Calculated properties

orthorhombic PdAuSn4Sb4 in #21 by DFT (PBE) -> cell volume 531.6 Å³, number of formula units Z 2
cubic GdAgIn6 in #225 by DFT (r2SCAN) -> cell volume V (32 atoms) 779.5 Å³
CsBr2F in Pmc21 by DFT (r2SCAN) -> unit-cell volume (Z = 2) 254.2 Å³
cubic Cs2ZrCl6 in #225 by r²SCAN+rVV10 -> unit cell volume (Z = 4) 1097 Å³
Mg3Zn2Cd3Te8 in Pm by DFT-LDA -> volume of the unit cell 493.8 Å³, number of formula units Z 1
Ba2InSnO6 in Fm-3m by DFT (r2SCAN) -> volume of the conventional unit cell 590.4 Å³, number of formula units Z 4, volume per atom 14.76 Å³
cubic Ti3Pt in #223 by DFT (r2SCAN) -> cell volume (Z = 2) 127.6 Å³
tetragonal Pd5Au in #123 by DFT (r2SCAN) -> unit cell volume (6 atoms) 92.08 Å³
Cu3Ge in P-6m2 by DFT (PBEsol) -> unit cell volume 51.40 Å³, number of atoms in the cell 4
alpha-KLuW2O8 by DFT (r2SCAN) -> cell volume V 618.2 Å³, number of atoms in the cell 48
NaMn2InBr6 in C2/c by r²SCAN+U+rVV10 -> conventional cell volume (Z = 4) 1316 Å³
rhombohedral RhPd in #166 by DFT (PBEsol) -> cell volume (hexagonal axes) 84.06 Å³, number of atoms in the cell 6
rhombohedral Mn3Fe2Co2 in #160 by DFT (PBEsol) -> conventional cell volume (hexagonal axes, 21 atoms) 210.9 Å³
trigonal BaEuIrZn6 in #156 by DFT (r2SCAN) -> unit cell volume (9 atoms) 182.1 Å³
orthorhombic Pt3B in #74 by DFT (r2SCAN) -> unit cell volume 219.4 Å³, number of formula units Z 4
monoclinic Bi4AsO4Br in #12 by DFT (PBE) -> volume of the conventional unit cell (20 atoms) 401.8 Å³
MgWS4 in P2/c by DFT (PBEsol) -> conventional cell volume (Z = 2) 240.1 Å³, volume per atom 20.01 Å³
tetragonal Rb5OCl3 in #123 by DFT (r2SCAN) -> volume of the conventional unit cell (9 atoms) 324.3 Å³
rhombohedral La2BeTiO6 in #148 by hybrid DFT (HSE06) -> volume of the unit cell (hexagonal axes, Z = 3) 328.2 Å³, volume per atom 10.94 Å³
orthorhombic RuTaO4 in #65 by DFT (r2SCAN) -> volume of the conventional unit cell 135.7 Å³, number of atoms in the cell 12
tetragonal Pt8Li in #139 by DFT-LDA -> cell volume (18 atoms) 258.7 Å³
hexagonal Ta7B2C6 in #194 by DFT (r2SCAN) -> unit cell volume (Z = 2) 321.0 Å³
V4Mo3 in I4/mmm by PET-OMat-S (machine-learned potential) -> volume of the unit cell 201.4 Å³, number of formula units Z 2
orthorhombic Tl4BaV2O8 in #36 by DFT (r2SCAN) -> unit cell volume (60 atoms) 1187 Å³, volume per atom 19.79 Å³